Computed values

Formula & Symmetry & Functional & Cell volume V (20 atoms) [Å³] & Volume per atom [Å³] \\
\hline
η-AuSn$_4$ & Ccce & DFT (PBEsol) & 498.0 & 24.90 \\